Simulation summary

Crystal; Space group; Functional; Result
Mn4CoCuGa2; Pmn21; r²SCAN; "density ρ 7.42 g/cm³; E_coh 3.58 eV per atom; electronic DOS g(EF) 0.43 per eV per atom"
Pr-Mg-Sn compound PrMgSn; Pnma, No. 62; r²SCAN; "density ρ 5.72 g/cm³; energy above the lowest-energy combination of other phases 21 meV atom⁻¹"
Sc₂OsC₂ (scandium osmium carbide); Immm, No. 71; r²SCAN; "density ρ 8.51 g/cm³; energy above the lowest-energy combination of other phases 226 meV atom⁻¹; E_coh 6.60 eV per atom; electronic DOS g(EF) 0.30 per eV per atom"
MnNbBr₆ (manganese niobium bromide); Pnnm, No. 58; r²SCAN+U+rVV10; density ρ 4.43 g/cm³